DFT results

| Formula | Symmetry | Functional | Lightness in the CIE L*a*b* color space | Color coordinate a* | b* value | Metric chroma C*ab |
|---|---|---|---|---|---|---|
| Y6BiSe3S2 | C2/m | DFT (r2SCAN) | 62 | 17 | 13 | 21 |
| ZrNbGe | P4/nmm | DFT (r2SCAN) | 76 | -1 | -2 | 2 |
| La4P3O4 | Amm2, No. 38 | DFT (r2SCAN) | 54 | -2 | -7 | 8 |
| Rh7In intermetallic | Fm-3m, No. 225 | DFT (r2SCAN) | 91 | 0.00 | 7 | 7 |